According to PET-OMAD-S (machine-learned potential), AlNaSi [#129] (under 2 GPa pressure) has an entropy at 298.15 K of 81.24 J/(mol K).